First-principles data

Within DFT-r2SCAN, WRu2Ir (#123) is found to have a total magnetic moment per formula unit of 0.00 μB.

Within WC, K3MoTe4 (#217) (remark: another spin order may be lower) is found to have a total magnetic moment per formula unit of 0.97 μB.